{"formula": "trirutile zinc tantalate (ZnTa2O6)", "xc": "r²SCAN", "heat capacity Cv at 50 K [J/(mol K)]": 30.6, "heat capacity Cv at 100 K [J/(mol K)]": 73.8, "heat capacity Cv at 200 K [J/(mol K)]": 137.7, "heat capacity Cv at 298 K [J/(mol K)]": 171.9, "heat capacity Cv at 600 K [J/(mol K)]": 207.9, "heat capacity Cv at 1000 K [J/(mol K)]": 217.8}
{"formula": "Rb3AlF7", "sg": "P4/mbm", "xc": "r²SCAN", "ΔE_hull [meV/atom]": 56, "atomisation energy per atom [eV per atom]": 4.15, "DOS at EF [per eV per atom]": 0.96, "unenhanced Sommerfeld coefficient γ [mJ/(mol K²)]": 24.9, "calculated density [g cm⁻³]": 3.74}
{"formula": "molybdenum dinitride (MoN2)", "sg": "P63/mmc", "xc": "r²SCAN", "S_vib at 50 K [J/(mol K)]": 0.6, "S_vib at 100 K [J/(mol K)]": 3.6, "S_vib at 200 K [J/(mol K)]": 16.5, "S_vib at 298 K [J/(mol K)]": 30.9, "S_vib at 600 K [J/(mol K)]": 69.6, "S_vib at 1000 K [J/(mol K)]": 104.1}
{"formula": "anhydrous lithium hydroxide (LiOH)", "sg": "P4/nmm", "xc": "r²SCAN+rVV10", "heat capacity Cv at 50 K [J/(mol K)]": 4.8, "heat capacity Cv at 100 K [J/(mol K)]": 14.4, "heat capacity Cv at 200 K [J/(mol K)]": 35.1, "heat capacity Cv at 298 K [J/(mol K)]": 47.4, "heat capacity Cv at 600 K [J/(mol K)]": 60.6, "heat capacity Cv at 1000 K [J/(mol K)]": 65.4, "measured": "heat capacity = 11.9 cal/(mol K) (298 K)"}
{"formula": "Y2ZnSi3", "sg": "Imm2", "xc": "r²SCAN", "ΔE_hull [meV/atom]": 0.0, "atomisation energy per atom [eV per atom]": 4.67, "DOS at EF [per eV per atom]": 0.18, "unenhanced Sommerfeld coefficient γ [mJ/(mol K²)]": 2.52, "calculated density [g cm⁻³]": 4.74}
{"formula": "Rh5SnAs", "sg": "P4/mmm", "xc": "r²SCAN", "ΔE_hull [meV/atom]": 76, "atomisation energy per atom [eV per atom]": 5.08, "DOS at EF [per eV per atom]": 0.89, "unenhanced Sommerfeld coefficient γ [mJ/(mol K²)]": 14.70, "calculated density [g cm⁻³]": 10.99, "ΔEf with SOC [eV per atom]": -0.311}
{"formula": "Nb2NiS4", "sg": "C2/m", "xc": "r²SCAN", "ΔE_hull [meV/atom]": 88, "atomisation energy per atom [eV per atom]": 5.24, "DOS at EF [per eV per atom]": 0.49, "unenhanced Sommerfeld coefficient γ [mJ/(mol K²)]": 7.98, "calculated density [g cm⁻³]": 5.25}
{"formula": "KNa4Ag3F12", "sg": "Im-3", "xc": "r²SCAN", "ΔE_hull [meV/atom]": 2, "atomisation energy per atom [eV per atom]": 3.38, "DOS at EF [per eV per atom]": 0.76, "unenhanced Sommerfeld coefficient γ [mJ/(mol K²)]": 36.0, "calculated density [g cm⁻³]": 4.06}
{"formula": "Mg2Sc6C", "sg": "Fm-3m", "xc": "PET-OMAD-S (machine-learned potential)", "wavenumber of the lowest-lying optical phonon at the Brillouin zone centre (negative if imaginary) [1/cm]": 78.55, "average linear CTE at 300 K [ppm/°C]": 10.45, "heat-capacity-weighted average of the mode Grüneisen parameters at 300 K": 0.989, "heat capacity at 300 K under constant pressure [J/(mol K)]": 205.02, "S(298.15 K) [J/(mol K)]": 252.63}
{"formula": "Ti3GaC2 MAX phase", "case": "element: Ga", "xc": "r²SCAN, harmonic", "upper edge divided by lower edge of the lowest-frequency gap in the r2SCAN phonon spectrum (set to 1 without a gap)": 1.35, "E_ZPE (r2SCAN) [meV/atom]": 69.0, "r²SCAN-calculated S_vib at 298 K [J/(mol K)]": 109.2, "average vibrational frequency of Ga (r2SCAN) [1/cm]": 129, "r²SCAN average force constant of gallium [N/m]": 80, "1D u_rms(Ga) at 0 K (r2SCAN) [Å]": 0.0462}
{"formula": "SrNbO2", "sg": "R-3m", "xc": "PBEsol+DMFT", "Sommerfeld constant [mJ/(mol K²)]": 5.228}
{"formula": "La6Ge2AsSe3", "sg": "C2/m", "xc": "r²SCAN+rVV10", "ΔE_hull [meV/atom]": 0.0, "atomisation energy per atom [eV per atom]": 5.56, "DOS at EF [per eV per atom]": 0.21, "unenhanced Sommerfeld coefficient γ [mJ/(mol K²)]": 6.1, "calculated density [g cm⁻³]": 6.07}
{"formula": "SrIr2GeSi", "sg": "I4mm", "xc": "r²SCAN", "ΔE_hull [meV/atom]": 0.0, "atomisation energy per atom [eV per atom]": 5.77, "DOS at EF [per eV per atom]": 0.24, "unenhanced Sommerfeld coefficient γ [mJ/(mol K²)]": 2.80, "calculated density [g cm⁻³]": 10.33, "ΔEf with SOC [eV per atom]": -0.827}
{"formula": "BaCa2Zn", "sg": "I4/mmm", "xc": "r²SCAN", "ΔE_hull [meV/atom]": 40, "atomisation energy per atom [eV per atom]": 2.01, "DOS at EF [per eV per atom]": 0.85, "unenhanced Sommerfeld coefficient γ [mJ/(mol K²)]": 8.00, "calculated density [g cm⁻³]": 3.07}
{"formula": "Mn2GaGe", "sg": "I4mm", "xc": "PBEsol+DMFT", "Sommerfeld constant [mJ/(mol K²)]": 11.568}
{"formula": "Hf4NbC4", "sg": "I4/m", "case": "-3% biaxial strain in the (001) plane", "xc": "PBEsol+DMFT", "Sommerfeld constant [mJ/(mol K²)]": 11.853}